Computed values

formula	space group	theory	result
rock salt ScAs	Fm3̄m, #225	r2SCAN	average QTAIM charge of Sc 1.68 e; average QTAIM charge of As -1.68 e
Tl2ScP2S7	C2	r2SCAN+rVV10	average QTAIM charge of Tl 0.69 e; average QTAIM charge of Sc 1.88 e; average QTAIM charge of P 1.53 e; average QTAIM charge of S -0.90 e
IrZn6	Cmmm	r2SCAN	average QTAIM charge of Ir -1.20 e; average QTAIM charge of Zn 0.20 e
monoclinic Ag4 Au3 Sn2	C2/m, #12	r2SCAN	average QTAIM charge of Ag 0.07 e; average QTAIM charge of Au -0.48 e; average QTAIM charge of Sn 0.57 e
Li4Ho3TmS8	R-3m	r2SCAN	average QTAIM charge of Li 0.91 e; average QTAIM charge of Ho 1.95 e; average QTAIM charge of Tm 1.97 e; average QTAIM charge of S -1.43 e
rhombohedral B2 Co7 Mg3	R3̄m, #166	r2SCAN	average QTAIM charge of Mg 1.60 e; average QTAIM charge of Co -0.53 e; average QTAIM charge of B -0.55 e
manganotantalite (MnTa₂O₆)	-	r2SCAN+U	average QTAIM charge of Mn 1.62 e; average QTAIM charge of Ta 2.99 e; average QTAIM charge of O -1.27 e
BaAg2Ga6	Immm	r2SCAN	average QTAIM charge of Ba 1.25 e; average QTAIM charge of Ag -0.15 e; average QTAIM charge of Ga -0.16 e
orthorhombic Fr1 S4 V2	Pnnm, #58	r2SCAN	average QTAIM charge of Fr 0.83 e; average QTAIM charge of V 1.51 e; average QTAIM charge of S -0.96 e
cubic Ag1 Ca2 Zn6	Fm3̄m, #225	r2SCAN	average QTAIM charge of Ca 1.38 e; average QTAIM charge of Ag -0.67 e; average QTAIM charge of Zn -0.35 e
monoclinic Ge1 La1 Se3	P2₁/c, #14	r2SCAN+rVV10	average QTAIM charge of La 1.89 e; average QTAIM charge of Ge 0.74 e; average QTAIM charge of Se -0.88 e
rhombohedral Cu2 Ni3 Si2	R3̄m, #166	r2SCAN	average QTAIM charge of Ni -0.40 e; average QTAIM charge of Cu 0.08 e; average QTAIM charge of Si 0.51 e
trigonal Ba3 O9 Pd1 Te2	P3̄m1, #164	r2SCAN	average QTAIM charge of Ba 1.62 e; average QTAIM charge of Pd 1.01 e; average QTAIM charge of Te 2.82 e; average QTAIM charge of O -1.28 e
orthorhombic F6 Pb1 U1	Cmme, #67	r2SCAN+U	average QTAIM charge of Pb 1.67 e; average QTAIM charge of U 2.91 e; average QTAIM charge of F -0.76 e
hexagonal C2 Mn1 Y1	P6₃/mmc, #194	r2SCAN	average QTAIM charge of Y 1.76 e; average QTAIM charge of Mn 0.84 e; average QTAIM charge of C -1.30 e
monoclinic C3 Cr4 V2 Zn3	C2/c, #15	r2SCAN	average QTAIM charge of V 1.25 e; average QTAIM charge of Cr 0.91 e; average QTAIM charge of Zn -0.40 e; average QTAIM charge of C -1.64 e
trigonal Ca1 F6 K1 Pu1	P3̄1c, #163	r2SCAN+U	average QTAIM charge of K 0.91 e; average QTAIM charge of Ca 1.68 e; average QTAIM charge of Pu 2.30 e; average QTAIM charge of F -0.81 e
WMnRhIr	Pmmm	r2SCAN	average QTAIM charge of W 0.88 e; average QTAIM charge of Mn 0.67 e; average QTAIM charge of Rh -0.56 e; average QTAIM charge of Ir -0.99 e
triclinic Au4 In1 Si1	P1̄, #2	r2SCAN	average QTAIM charge of Au -0.47 e; average QTAIM charge of In 0.87 e; average QTAIM charge of Si 0.99 e
orthorhombic Nb2 W1	Fmmm, #69	r2SCAN	average QTAIM charge of Nb 0.24 e; average QTAIM charge of W -0.49 e
orthorhombic Co4 La3 P4	Immm, #71	r2SCAN	average QTAIM charge of La 1.50 e; average QTAIM charge of Co -0.12 e; average QTAIM charge of P -1.01 e
CeThS4	P4/mmm	r2SCAN	average QTAIM charge of Ce 2.00 e; average QTAIM charge of Th 2.41 e; average QTAIM charge of S -1.10 e
tetragonal Bi1 Ga3 La2 Pd4	P4̄m2, #115	r2SCAN	average QTAIM charge of La 1.63 e; average QTAIM charge of Pd -0.90 e; average QTAIM charge of Ga 0.14 e; average QTAIM charge of Bi -0.09 e
orthorhombic Bi2 Sb1 Zr3	Cmcm, #63	r2SCAN+rVV10	average QTAIM charge of Zr 1.17 e; average QTAIM charge of Bi -1.00 e; average QTAIM charge of Sb -1.51 e